Simulation summary

crystal; symmetry; functional; result
orthorhombic LiMg₄Pd₄GeSb₃; #25; r2SCAN+rVV10; "smallest eigenvalue of the plasma frequency tensor 3.64 eV; intermediate principal plasma energy normalized to the largest 0.75; solar absorption efficiency of a flat surface 38 %; visible light transmittance of a film 10 nm thick 80 %; −ε1/ε2 at 633 nm 1.20; R(633 nm) 55 %"
tetragonal TiNbN₂; #123; r²SCAN; "smallest eigenvalue of the plasma frequency tensor 9.13 eV; intermediate principal plasma energy normalized to the largest 1; solar absorption efficiency of a flat surface 14 %; visible light transmittance of a film 200 nm thick 0.00 %; −ε1/ε2 at 555 nm 3.65; R(555 nm) 87 %"
monoclinic Pr₃SbTe₂; #12; r2SCAN+rVV10; "smallest eigenvalue of the plasma frequency tensor 4.07 eV; intermediate principal plasma energy normalized to the largest 0.98; solar absorption efficiency of a flat surface 55 %; visible light transmittance of a film 10 nm thick 62 %; −ε1/ε2 at 633 nm 0.00; R(633 nm) 17 %"
tetragonal Ba₆O₅; #123; r²SCAN; "smallest eigenvalue of the plasma frequency tensor 1.37 eV; intermediate principal plasma energy normalized to the largest 1; solar absorption efficiency of a flat surface 76 %; −ε1/ε2 at 1550 nm 1.44; R(1550 nm) 53 %; polarised reflectance contrast ΔR at 1550 nm 38 points"
cubic LiY₃S₄; #221; r²SCAN; "smallest eigenvalue of the plasma frequency tensor 4.99 eV; intermediate principal plasma energy normalized to the largest 1; solar absorption efficiency of a flat surface 48 %; visible light transmittance of a film 10 nm thick 86 %; −ε1/ε2 at 633 nm 1.06; R(633 nm) 51 %"
MnPtSb; F-43m; r²SCAN; "smallest eigenvalue of the plasma frequency tensor 5.29 eV; intermediate principal plasma energy normalized to the largest 1; solar absorption efficiency of a flat surface 50 %; visible light transmittance of a film 10 nm thick 46 %; −ε1/ε2 at 633 nm 0.00; R(633 nm) 25 %"